{"compound": "In₂AlN₂P", "space_group": "Cm, No. 8", "method": "DFT-r2SCAN", "cell volume [Å³]": 404.9, "number of atoms in the cell": 24}
{"compound": "KNaLiAu₃P₂", "space_group": "R3m, No. 160", "method": "DFT-PBEsol", "cell volume (hexagonal axes) [Å³]": 521.8, "number of atoms in the cell": 24, "volume per atom [Å³]": 21.74}
{"compound": "Li₂IrCu", "space_group": "P6̄m2, No. 187", "method": "DFT-r2SCAN", "cell volume (Z = 1) [Å³]": 52.24}
{"compound": "NbIrGa", "space_group": "P6̄2m, No. 189", "method": "SG4", "cell volume (Z = 3) [Å³]": 137.0}
{"compound": "Hf₃Ni₂Pd₂As₄", "space_group": "Pm, No. 6", "method": "DFT-r2SCAN", "cell volume (11 atoms) [Å³]": 186.9}
{"compound": "LuAl₃O₆", "space_group": "C2/c, No. 15", "method": "r2SCAN+rVV10", "cell volume (Z = 4) [Å³]": 415.6}
{"compound": "YSc₂In₂N₅", "space_group": "Cmcm, No. 63", "method": "PET-OMAD-S (machine-learned potential)", "cell volume (40 atoms) [Å³]": 496.1}
{"compound": "LiH₂PO₃S", "space_group": "Cm, No. 8", "method": "MS0", "cell volume [Å³]": 192.8, "number of formula units Z": 2, "volume per atom [Å³]": 12.05}
{"compound": "ScNiGa", "space_group": "C2/m, No. 12", "method": "DFT-r2SCAN", "cell volume (Z = 4) [Å³]": 188.3}
{"compound": "MgTi(PO₄)₂", "space_group": "Pmc2₁, No. 26", "method": "r2SCAN+U", "cell volume (Z = 2) [Å³]": 276.7}
{"compound": "Ga₄NP₂As", "space_group": "Pmm2, No. 25", "method": "r2SCAN0", "cell volume [Å³]": 144.0, "number of atoms in the cell": 8, "volume per atom [Å³]": 18.00}
{"compound": "Li₂AuGe", "space_group": "F4̄3m, No. 216", "method": "DFT-r2SCAN", "cell volume [Å³]": 235.5, "number of atoms in the cell": 16}
{"compound": "Pd₃Cd", "space_group": "I4/mmm, No. 139", "method": "DFT-r2SCAN", "cell volume [Å³]": 127.0, "number of formula units Z": 2}
{"compound": "IrPtRh4Co6", "space_group": "P1", "method": "DFT-PBEsol", "cell volume [Å³]": 148.2, "number of formula units Z": 1, "volume per atom [Å³]": 12.35}
{"compound": "ZnGa₂S₄", "space_group": "R3̄m, No. 166", "method": "PBE+D3(BJ)", "cell volume (hexagonal axes) [Å³]": 421.8, "number of formula units Z": 3}
{"compound": "BiSe", "space_group": "Fm-3m", "method": "DFT-PBEsol", "cell volume [Å³]": 222.4, "number of atoms in the cell": 8}
{"compound": "Ga₃B₂Sb₅", "space_group": "R3m, No. 160", "method": "PET-OMat-S (machine-learned potential)", "cell volume (hexagonal axes) [Å³]": 751.4, "number of atoms in the cell": 30, "volume per atom [Å³]": 25.05}
{"compound": "LaScAl₂O₆", "space_group": "P3̄m1, No. 164", "method": "PET-OMat-S (machine-learned potential)", "cell volume (10 atoms) [Å³]": 121.1}
{"compound": "BaGa₇", "space_group": "P4/mmm, No. 123", "method": "DFT-r2SCAN", "cell volume [Å³]": 168.7, "number of atoms in the cell": 8, "volume per atom [Å³]": 21.09}
{"compound": "NiSi2", "space_group": "Fm-3m", "method": "PET-MAD-S 1.6 (machine-learned potential)", "cell volume [Å³]": 154.8, "number of atoms in the cell": 12}
{"compound": "Cs3K(TeO3)2", "space_group": "P-3", "method": "r2SCAN+rVV10", "cell volume [Å³]": 281.2, "number of formula units Z": 1, "volume per atom [Å³]": 23.43}
{"compound": "Sb₃Ga₃P₂As₄", "space_group": "Cm, No. 8", "method": "DFT-PBEsol", "cell volume [Å³]": 562.4, "number of atoms in the cell": 24, "volume per atom [Å³]": 23.43}
{"compound": "Be₄SeS₃", "space_group": "Amm2, No. 38", "method": "DFT-HSE06", "cell volume [Å³]": 250.6, "number of formula units Z": 2}
{"compound": "Sn₂Pb₄Se₃Te₃", "space_group": "Cm, No. 8", "method": "DFT-PBEsol", "cell volume [Å³]": 724.3, "number of atoms in the cell": 24}
{"compound": "Au₃InSn₂", "space_group": "P4mm, No. 99", "method": "rev-vdW-DF2", "cell volume (Z = 1) [Å³]": 132.2}
{"compound": "Pd2GeSi", "space_group": "P21", "method": "PET-OMat-S (machine-learned potential)", "cell volume [Å³]": 126.4, "number of formula units Z": 2}
{"compound": "Ag₂Al₃", "space_group": "I4/mmm, No. 139", "method": "EAM (force field)", "cell volume [Å³]": 166.8, "number of formula units Z": 2, "volume per atom [Å³]": 16.68}
{"compound": "MnGeP₂ chalcopyrite", "method": "HSE06+D3", "cell volume (Z = 4) [Å³]": 323.7, "volume per atom [Å³]": 20.23}
{"compound": "cubic perovskite CsSnF₃", "method": "DFT-PBEsol", "cell volume [Å³]": 104.8, "number of atoms in the cell": 5, "volume per atom [Å³]": 20.96}
{"compound": "CuPt-ordered InGaAs₂", "method": "DFT (LDA)", "cell volume (hexagonal axes) [Å³]": 300.4, "number of formula units Z": 3, "volume per atom [Å³]": 25.04}
{"compound": "Ag₂ZnGeTe₄", "space_group": "Pc, No. 7", "method": "r2SCAN+rVV10", "cell volume (32 atoms) [Å³]": 959.0, "volume per atom [Å³]": 29.97}
{"compound": "Al₂Si₂O₇", "space_group": "C2/m, No. 12", "method": "SevenNet-l3i5 (machine-learned potential)", "cell volume [Å³]": 220.9, "number of formula units Z": 2}